Task: estimate the PET-OMat-S (machine-learned potential) result for Ni2InSn in Fm-3m, no. 225.
Answer: unit cell volume 252.4 Å³ and number of formula units Z 4

Task: estimate the PBE+U result for Pb2CaMoO6 in Fm-3m.
Answer: volume of the unit cell 585.4 Å³, number of atoms in the cell 40 and volume per atom 14.64 Å³

Task: estimate the DFT (r2SCAN) result for LiBaF4 in P-1.
Answer: conventional cell volume 174.1 Å³ and number of atoms in the cell 12

Task: estimate the DFT (PBEsol) result for cubic Si3N4.
Answer: cell volume V (Z = 8) 469.7 Å³

Task: estimate the DFT (r2SCAN) result for V3WCo2Ge3 in Amm2, no. 38.
Answer: unit cell volume (18 atoms) 240.7 Å³

Q: What does DFT (PBEsol) give for Cu2SnS3 in Cc, no. 9?
A: The cell volume (24 atoms) is 468.0 Å³.

Q: What does DFT (PBE) give for CuFeSe2 in P-42m, no. 111?
A: The volume of the conventional unit cell is 166.2 Å³ and the number of formula units Z is 2.

Q: What does DFT (PBEsol) give for RuPdAs4 in Fdd2?
A: The cell volume is 840.0 Å³, the number of atoms in the cell is 48 and the volume per atom is 17.50 Å³.

Task: estimate the DFT (r2SCAN) result for La2Bi2Ti3O12 in Fmm2, no. 42.
Answer: cell volume 976.6 Å³ and number of atoms in the cell 76

Task: estimate the rev-vdW-DF2 result for Mo2S3Se in Pmc2_1, no. 26.
Answer: conventional cell volume 226.6 Å³ and number of formula units Z 2

Q: What does DFT (r2SCAN) give for ThCo2Si2 in I4/mmm?
A: The unit cell volume (Z = 2) is 156.5 Å³.

Task: estimate the hybrid DFT (HSE06) result for Rb2Cu2HfS4 in C222, no. 21.
Answer: unit cell volume (18 atoms) 449.3 Å³ and volume per atom 24.96 Å³